Calculated properties

With r2SCAN meta-GGA, we obtain for ZrMoGe (Pnma) a net moment of 0.00 μB/formula unit.

Calculations on InFeO<sub>3</sub> (R-3c) with RPBE (remark: another spin order may be lower) yield a total magnetic moment per formula unit of 2.70 μB.